DFT results

| Compound | Space group | Case | Method | Calculated band gap Eg [eV] |
|---|---|---|---|---|
| C20S2F14 | C2/m | - | HSE06 | 2.68 |
| Zn₃BeAl₈O₁₆ | P6₃mc | - | DD-RSH-CAM with spin-orbit coupling | 8.32 |
| MgZnV4O10 | Amm2 | - | HSE06 | 3.57 |
| Y₄MgS₇ | Cm | - | HSE06 | 1.83 |
| Y2RhAgAl4 | Amm2 | - | r2SCAN | 0.00 |
| BaCrF₆ | Fm3̄m | spiral order, spins rotating in 120° steps | PBEsol | 0.00 |
| KYO₂ | P6₃/mmc | - | HSE06 | 5.71 |
| rhombohedral LaOF | R-3m | - | HSE06 | 5.85 |